Mg4In2Bi (Cmcm) by r2SCAN → calculated Eg (with SOC) 0.00 eV
Ta-Ni-Rh-Cu compound TaNiRhCu (I-4m2) by r2SCAN → calculated Eg (with SOC) 0.00 eV
La-Sc-Au-Zn compound LaSc2Au4Zn (R-3m) by r2SCAN → calculated Eg (with SOC) 0.00 eV
palladium gallium antimonide (Pd3GaSb) (P21/m) by HSE06 → calculated Eg (with SOC) 0.00 eV
Ba12PtAu6 (R-3) by r2SCAN → calculated Eg (with SOC) 0.00 eV
hafnium iron phosphide (Hf2FeP2) (P63/mmc) by r2SCAN → calculated Eg (with SOC) 0.00 eV
Ba2GeTeSe5 (Cmc21) by HSE06 → calculated Eg (with SOC) 0.00 eV
Pt-Cu-In compound Pt2CuIn (I4/mmm) by r2SCAN → calculated Eg (with SOC) 0.00 eV